{"formula": "trigonal Pt3Si2", "sg": "P-3m1", "case": "same cell size and shape as Ir3Si2", "xc": "HSE06", "calculated band gap [eV]": 0.0}
{"formula": "Ba2.25Sr0.75GeO", "sg": "Pnma", "case": "random alloy", "xc": "r2SCAN+rVV10", "average Ba–O nearest-neighbor distance [angstrom]": 2.72, "average Sr–O nearest-neighbor distance [angstrom]": 2.58}
{"formula": "tetragonal BaSrCa2P2O", "sg": "I4mm", "xc": "HISS", "lowest optical phonon frequency at Γ (imaginary shown as negative) [1/cm]": 84.54}
{"formula": "CoAsTe", "sg": "P21/c", "xc": "r2SCAN", "Co 3d orbital occupancy per atom": 7.9, "occupied Co 3d band center relative to the Fermi level [eV]": -2.17, "As 4s orbital occupancy per atom": 1.7, "occupied As 4s band center relative to the Fermi level [eV]": -11.35, "As 4p orbital occupancy per atom": 3.5, "occupied As 4p band center relative to the Fermi level [eV]": -3.81}
{"formula": "monoclinic AcPuN2Br", "sg": "P2_1/m", "xc": "r2SCAN", "E_form [eV per atom]": -1.7}
{"formula": "low-temperature lawsonite CaAl2Si2O7(OH)2·H2O", "sg": "Pna2_1", "xc": "r2SCAN", "E_form [eV per atom]": -2.6, "expt.": "CaAl2Si2O7(OH)2(H2O) (lawsonite, Cmcm): formation enthalpy = -4846 kJ/mol, or -2.6432 eV/atom (298 K)"}
{"formula": "monoclinic Sc3Pd2Ga4", "sg": "C2/m", "xc": "r2SCAN", "C11 [GPa]": 190, "C12 [GPa]": 67.5, "C13 [GPa]": 63.8, "C22 [GPa]": 199, "C23 [GPa]": 94.6, "C33 [GPa]": 153}
{"formula": "hexagonal HfAu5", "sg": "P-62m", "xc": "optB88-vdW", "DOS near E_F (about ±0.2 eV) [states/eV per atom]": 0.574}